Computed values

4H-SiC in P63mc, Mg on Si's site next to Mg on Si's site by HSE06 (remark: Mg_Si–Mg_Si(-4) may not be converged; Mg_Si–Mg_Si can rearrange into a lower defect; shallow levels aren't counted) → most negative stable charge state -4 e